DFT results

r2SCAN meta-GGA predicts that ScAl3N4 [P3m1] has a calculated bandgap of 3.4 eV.

r²SCAN+U and HSE06 predicts that Sr3CrSbO7 [I4mm] has a frequency of the highest polar LO mode of 813 1/cm.

r2SCAN meta-GGA gives Na2BSO4F3 [P-1] an occupation n_2p per F atom of 5.6 and a centroid of the occupied F 2p PDOS (E_VBM = 0) of -3.91 eV.

r2SCAN meta-GGA predicts that GaInO3 [P2/m] has a calculated bandgap of 1.2 eV. Experiment gives GaInO3 (β-Ga2O3 type, C2/m) a band gap of 3.3 eV (approximate).

r2SCAN meta-GGA predicts that CaMn2P2 [P-3m1] has a first-neighbor distance r(Mn–P) of 2.45 angstrom and a first-neighbor distance r(Ca–P) of 2.96 angstrom.

r2SCAN meta-GGA predicts that Al2NP [P-4m2] has an atomic volume of 15 Å3/atom.

r²SCAN+rVV10 predicts that the Sb2Br5Cl (110) surface [P1] has a surface formation energy of 0.1 J m⁻².

HSE06 + spin-orbit coupling gives the InP0.5625As0.4375/In0.5625Ga0.4375As0.875P0.125 heterojunction, strained to InP (001) a conduction band offset of the second layer with respect to the first layer of -0.066 eV, a valence band offset of the first layer with respect to the second layer of -0.123 eV, a calculated bandgap of the first layer of 0.896 eV and a calculated bandgap of the second layer of 0.707 eV.

r²SCAN shifted to the HSE06 gap gives baghdadite (Ca3ZrSi2O9) a refractive index in the long-wavelength limit of 1.73, an electronic part of the relative permittivity (εel) of 3.01, a n(589 nm) of 1.75, a birefringence in the long-wavelength limit of 0.023, a birefringence value (Δn) at λ = 589 nm of 0.025 and a V-number of 55. Experimentally, it has a refractive index of 1.652 (baghdadite, at 589 nm, least principal value).

r2SCAN meta-GGA gives V6WRu5 [Cmmm] a Vzz(W) of -3.54 ×10²¹ V/m² and a tungsten electric field gradient (EFG) asymmetry parameter of 0.41.

r2SCAN meta-GGA predicts that LiBa5Nb4O15 [R-3m] has a Drude plasma frequency of 1.46 eV, a Fermi-surface rms average of vF of 3.37 ×10⁵ m/s, a product of electrical resistivity ρ and carrier mean free path λ of 80.8 ×10⁻¹⁶ Ω m², a lowest free-carrier plasma energy of 0.31 eV, a largest principal value of ωp of 1.77 eV and a ρλ along the most favorable axis of 55.1 ×10⁻¹⁶ Ω m².

r2SCAN meta-GGA predicts that europium monosilicide (EuSi) [Cmcm] has a Bader volume averaged over Eu sites of 22.1 Å³ and a Bader volume averaged over Si sites of 27.8 Å³.

r2SCAN meta-GGA predicts that BaPt4Cd [F-43m] (+1% biaxial strain in the (001) plane) has an atomic volume of 20 Å3/atom.

r2SCAN meta-GGA gives MnFe3 [P-6m2] an ε2 at 0.5 eV excluding the intraband (Drude) term of 40, an ε2 at 0.75 eV excluding the intraband (Drude) term of 25, an ε2 at 1 eV excluding the intraband (Drude) term of 18, an ε2 at 1.25 eV excluding the intraband (Drude) term of 16, an ε2 at 1.5 eV excluding the intraband (Drude) term of 16 and an ε2 at 2 eV excluding the intraband (Drude) term of 19.

r²SCAN with the coupling to phonons predicts that Ra6IrPt2 [C2/m] has a r2SCAN Sommerfeld coefficient of 11.49 mJ/(mol K²).

r2SCAN meta-GGA gives KAg(NO3)2 [C2/c] an average electron effective mass of 1.70 m0.